Sr2Zr7O16(11-23) (space group R-3) (terminated by 2 O over 3 O) was studied in r²SCAN, where its tensile surface stress averaged over directions equals 3.6 N/m. 2H-CuInO2(10-11) (terminated by half a layer of In over O) was studied in r²SCAN, where its tensile surface stress averaged over directions equals 0.4 N/m.